Calculations on Hf5ZnSb3 (P63/mcm) with r²SCAN yield a vibrational entropy at 50 K of 41.4 J/(mol K), a vibrational entropy at 100 K of 130.5 J/(mol K), a vibrational entropy at 200 K of 261.9 J/(mol K), a vibrational entropy at 298 K of 346.5 J/(mol K), a vibrational entropy at 600 K of 500.4 J/(mol K) and a vibrational entropy at 1000 K of 613.8 J/(mol K).

Calculations on Au1 Mg1 Sr1 (P-62m) with r²SCAN yield a convex hull distance ΔE$_{hull}$ of 17 meV atom⁻¹, a cohesive energy of 2.92 eV/atom, a D(E$_F$) of 0.62 per eV per atom, a γ$_{bare}$ of 4.38 mJ/(mol K²), a mass density of 6.46 g cm⁻³ and an E$_{form}$ (SOC) of -0.625 eV/atom.

Calculations on Co3 In1 Mg2 (Cmmm) (keeping the Mg$_2$Rh$_3$In lattice) with PBEsol+DMFT yield an electronic heat capacity coefficient of 31.296 mJ/(mol K²).

With PBEsol+DMFT, we obtain for Co1 Ir2 Pt3 (Cmmm) an electronic heat capacity coefficient of 37.506 mJ/(mol K²).

With r²SCAN, we obtain for AmTaN3 (Pnma) a convex hull distance ΔE$_{hull}$ of 88 meV atom⁻¹, a cohesive energy of 6.10 eV/atom, a D(E$_F$) of 0.47 per eV per atom, a γ$_{bare}$ of 5.60 mJ/(mol K²), a mass density of 12.31 g cm⁻³ and an E$_{form}$ (SOC) of -1.229 eV/atom.

In experiments on CdO (rock-salt), the standard entropy is 54.8 J/(mol K) (298 K). In experiments on CdO (rock-salt, Fm-3m), the heat capacity is 43.6 J/(mol K) (298 K). With r²SCAN, we obtain for cadmium oxide (CdO) (P4$_2$/mnm) a lowest ω$_{opt}$(Γ) (< 0 if imaginary) of 30.63 cm^-1, an average Grüneisen parameter at 300 K of -0.069, a constant-pressure heat capacity at 300 K of 42.46 J/(mol K) and a S_298.15 of 58.48 J/(mol K).

As measured, W (bcc, Im-3m) has a standard entropy of 32.64 J/(mol K) (298.15 K). Calculations on A15 tungsten (W) with r²SCAN yield a vibrational entropy at 50 K of 2.6 J/(mol K), a vibrational entropy at 100 K of 10.7 J/(mol K), a vibrational entropy at 200 K of 24.5 J/(mol K), a vibrational entropy at 298 K of 33.8 J/(mol K), a vibrational entropy at 600 K of 50.8 J/(mol K) and a vibrational entropy at 1000 K of 63.4 J/(mol K).

Calculations on LaMg2GeSi (I4mm) with r²SCAN yield a convex hull distance ΔE$_{hull}$ of 30 meV atom⁻¹, a cohesive energy of 3.74 eV/atom, a D(E$_F$) of 0.44 per eV per atom, a γ$_{bare}$ of 5.20 mJ/(mol K²) and a mass density of 4.35 g cm⁻³.

With r²SCAN, we obtain for Ca4YIn5 (P4/mmm) a convex hull distance ΔE$_{hull}$ of 7 meV atom⁻¹, a cohesive energy of 3.03 eV/atom, a D(E$_F$) of 0.43 per eV per atom, a γ$_{bare}$ of 10.2 mJ/(mol K²) and a mass density of 4.90 g cm⁻³.

With r²SCAN, we obtain for CeRuSn (C2/m) a convex hull distance ΔE$_{hull}$ of 0.0 meV atom⁻¹, a cohesive energy of 5.21 eV/atom, a D(E$_F$) of 0.60 per eV per atom, a γ$_{bare}$ of 4.26 mJ/(mol K²), a mass density of 8.71 g cm⁻³ and an E$_{form}$ (SOC) of -0.703 eV/atom.

Calculations on Mo1 Pt2 Rh6 (C2/m) with r²SCAN yield a convex hull distance ΔE$_{hull}$ of 43 meV atom⁻¹, a cohesive energy of 5.67 eV/atom, a D(E$_F$) of 0.99 per eV per atom, a γ$_{bare}$ of 20.97 mJ/(mol K²), a mass density of 14.34 g cm⁻³ and an E$_{form}$ (SOC) of -0.155 eV/atom.

Calculations on Ba2 Hf1 Mn1 O6 (Fm-3m) with r2SCAN+U yield a vibrational entropy at 50 K of 13 J/(mol K), a vibrational entropy at 100 K of 53 J/(mol K), a vibrational entropy at 200 K of 141 J/(mol K), a vibrational entropy at 298 K of 215 J/(mol K), a vibrational entropy at 600 K of 370 J/(mol K) and a vibrational entropy at 1000 K of 493 J/(mol K).

Calculations on Cu3 F3 O4 P1 (R3) with r²SCAN yield an isochoric heat capacity C$_V$ at T = 50 K of 52 J/(mol K), an isochoric heat capacity C$_V$ at T = 100 K of 103 J/(mol K), an isochoric heat capacity C$_V$ at T = 200 K of 168 J/(mol K), an isochoric heat capacity C$_V$ at T = 298 K of 205 J/(mol K), an isochoric heat capacity C$_V$ at T = 600 K of 250 J/(mol K) and an isochoric heat capacity C$_V$ at T = 1000 K of 264 J/(mol K).

Calculations on Ga1 O1 Sc3 (P6$_3$/mmc) with r²SCAN yield a convex hull distance ΔE$_{hull}$ of 28 meV atom⁻¹, a cohesive energy of 5.16 eV/atom, a D(E$_F$) of 0.59 per eV per atom, a γ$_{bare}$ of 6.95 mJ/(mol K²) and a mass density of 4.41 g cm⁻³.

With r²SCAN, we obtain for amorphous Zr62Ni38 (remark: a learned potential made the glass) a vibrational entropy S$_{vib}$ at 300 K of 4.47 k_B per atom and a zero-point energy of 26.7 meV atom⁻¹.

Calculations on Mn2 Se4 W1 (P1) with r²SCAN yield an isochoric heat capacity C$_V$ at T = 50 K of 52.5 J/(mol K), an isochoric heat capacity C$_V$ at T = 100 K of 113.4 J/(mol K), an isochoric heat capacity C$_V$ at T = 200 K of 154.0 J/(mol K), an isochoric heat capacity C$_V$ at T = 298 K of 165.2 J/(mol K), an isochoric heat capacity C$_V$ at T = 600 K of 172.2 J/(mol K) and an isochoric heat capacity C$_V$ at T = 1000 K of 173.6 J/(mol K).

With r²SCAN, we obtain for Rh3 Sc1 Si2 (Imma) a convex hull distance ΔE$_{hull}$ of 35 meV atom⁻¹, a cohesive energy of 5.97 eV/atom, a D(E$_F$) of 0.19 per eV per atom, a γ$_{bare}$ of 2.70 mJ/(mol K²) and a mass density of 7.47 g cm⁻³.

Calculations on Be1 Ga4 Rh5 (P4/mmm) with r²SCAN yield a convex hull distance ΔE$_{hull}$ of 11 meV atom⁻¹, a cohesive energy of 4.96 eV/atom, a D(E$_F$) of 0.20 per eV per atom, a γ$_{bare}$ of 4.7 mJ/(mol K²) and a mass density of 10.29 g cm⁻³.

Calculations on Ti2Se (Pnnm) with r²SCAN yield a vibrational entropy at 50 K of 3.6 J/(mol K), a vibrational entropy at 100 K of 19.8 J/(mol K), a vibrational entropy at 200 K of 54.6 J/(mol K), a vibrational entropy at 298 K of 80.4 J/(mol K), a vibrational entropy at 600 K of 130.2 J/(mol K) and a vibrational entropy at 1000 K of 168.0 J/(mol K).

With r2SCAN, harmonic, we obtain for Al2 B2 Ba1 O7 (R32) a r2SCAN ratio of the top to the bottom of the first phonon gap (1 if gapless) of 1.09, a phonon zero-point energy computed with the r2SCAN functional of 98.7 meV atom⁻¹ and a r2SCAN vibrational entropy at 298 K of 211 J/(mol K).

Calculations on Au2 Ga1 Ge1 La1 (P4/nmm) with r²SCAN yield a convex hull distance ΔE$_{hull}$ of 0.0 meV atom⁻¹, a cohesive energy of 4.23 eV/atom, a D(E$_F$) of 0.34 per eV per atom, a γ$_{bare}$ of 4.05 mJ/(mol K²), a mass density of 10.77 g cm⁻³ and an E$_{form}$ (SOC) of -0.757 eV/atom.

Calculations on VIr3In2 (P4/mmm) with PBEsol+DMFT yield an electronic heat capacity coefficient of 12.948 mJ/(mol K²).

Calculations on O1 Sc5 (C2/c) with r²SCAN yield a convex hull distance ΔE$_{hull}$ of 92 meV atom⁻¹, a cohesive energy of 4.81 eV/atom, a D(E$_F$) of 0.85 per eV per atom, a γ$_{bare}$ of 11.94 mJ/(mol K²) and a mass density of 3.27 g cm⁻³.

With r²SCAN, we obtain for Al2 Ga1 Y5 (I4/mcm) a convex hull distance ΔE$_{hull}$ of 26 meV atom⁻¹, a cohesive energy of 4.26 eV/atom, a D(E$_F$) of 0.68 per eV per atom, a γ$_{bare}$ of 12.80 mJ/(mol K²) and a mass density of 4.41 g cm⁻³.

As measured, YVO4 (I41/amd) has a linear thermal expansion coefficient of 7.3 10⁻⁶/K. As measured, YVO4 (zircon, I41/amd) has a heat capacity of 115 J/(mol K) (298 K). With PET-OMAD-S (machine-learned potential), we obtain for scheelite-type YVO4 (I41/a) a lowest ω$_{opt}$(Γ) (< 0 if imaginary) of 149.4 cm^-1, a mean linear thermal expansivity at 300 K of 6.768 ppm/°C, an average Grüneisen parameter at 300 K of 1.140, a constant-pressure heat capacity at 300 K of 112.80 J/(mol K) and a S_298.15 of 110.10 J/(mol K).

With r²SCAN, we obtain for Ga1 In4 Sn1 (P4/mmm) a cohesive energy of 2.52 eV/atom, a D(E$_F$) of 0.44 per eV per atom, a γ$_{bare}$ of 6.24 mJ/(mol K²), a mass density of 7.10 g cm⁻³ and an E$_{form}$ (SOC) of 0.093 eV/atom.

With r2SCAN+rVV10, we obtain for (B$_{0.58}$Al$_{0.42}$)$_2$O$_3$ glass (remark: a learned potential made the glass) a vibrational entropy S$_{vib}$ at 300 K of 1.55 k_B per atom and a zero-point energy of 114 meV atom⁻¹.

Calculations on La2 Si1 (Pnma) with r²SCAN yield a convex hull distance ΔE$_{hull}$ of 13 meV atom⁻¹, a cohesive energy of 4.76 eV/atom, a D(E$_F$) of 0.53 per eV per atom, a γ$_{bare}$ of 3.75 mJ/(mol K²) and a mass density of 5.59 g cm⁻³.

Calculations on CrB4 (Immm) (+0.8% biaxial strain in the (001) plane) with PBEsol+DMFT yield an electronic heat capacity coefficient of 1.490 mJ/(mol K²).

With PBEsol+DMFT, we obtain for Cu1 Ni1 (P-6m2) ((1,1) superlattice) an electronic heat capacity coefficient of 7.688 mJ/(mol K²).

Calculations on Hf1 Ir6 Sc1 (P4/mmm) with r²SCAN yield a convex hull distance ΔE$_{hull}$ of 8 meV atom⁻¹, a cohesive energy of 7.39 eV/atom, a D(E$_F$) of 0.99 per eV per atom, a γ$_{bare}$ of 18.72 mJ/(mol K²), a mass density of 18.82 g cm⁻³ and an E$_{form}$ (SOC) of -0.744 eV/atom.

Calculations on As1 Bi1 La1 Ni2 (P4/nmm) with r²SCAN yield a convex hull distance ΔE$_{hull}$ of 62 meV atom⁻¹, a cohesive energy of 4.35 eV/atom, a D(E$_F$) of 0.39 per eV per atom, a γ$_{bare}$ of 4.60 mJ/(mol K²), a mass density of 9.17 g cm⁻³ and an E$_{form}$ (SOC) of -0.651 eV/atom.